Calculated properties

Within HSE06, Si3Ge5 (Pmm2) is found to have a unit cell volume of 174.2 Å³ and a number of formula units Z of 1.

GaBPSb (P3m1) was studied in PBEsol, where its unit cell volume (Z = 1) equals 75.72 Å³ and its volume per atom equals 18.93 Å³.